| Formula | Functional | Remark | Result |
|---|---|---|---|
| 2D heterostructure hafnium disulfide/platinum disulfide | r2SCAN+rVV10 | - | binding energy between the layers 14.4 meV Å⁻²; d_int 3.30 Å; interface dipole 0.0143 eV |
| PtTeS on MoSTe | r2SCAN+rVV10 | unreliable, as it has next to no gap | binding energy between the layers 18.9 meV Å⁻²; d_int 3.50 Å |
| 2D heterostructure indium monoselenide/germanium diiodide | r2SCAN+rVV10 | - | binding energy between the layers 10.8 meV Å⁻²; d_int 3.61 Å; interface dipole 0.0707 eV |
| 2D heterostructure tungsten ditelluride/zirconium disulfide | r2SCAN+rVV10 | unreliable, as it has next to no gap | binding energy between the layers 16.0 meV Å⁻²; d_int 3.56 Å; interface dipole -0.286 eV |
| 2D heterostructure bismuth telluroiodide/gallium selenide | r2SCAN+rVV10 | - | binding energy between the layers 11.0 meV Å⁻²; d_int 3.66 Å; interface dipole 0.00203 eV |
| 2D heterostructure tin diselenide/platinum diselenide | r2SCAN+rVV10 | - | binding energy between the layers 13.8 meV Å⁻²; d_int 3.44 Å; interface dipole -0.0532 eV |
| 2D heterostructure WTeSe/tungsten ditelluride | r2SCAN+rVV10 | - | binding energy between the layers 17.52 meV Å⁻²; d_int 3.686 Å; interface dipole 0.074 eV |
| 2D heterostructure WSSe/MoxW1−xS2 (x = 0.5) | r2SCAN+rVV10 | - | binding energy between the layers 18.04 meV Å⁻²; d_int 3.47 Å; interface dipole -0.075 eV |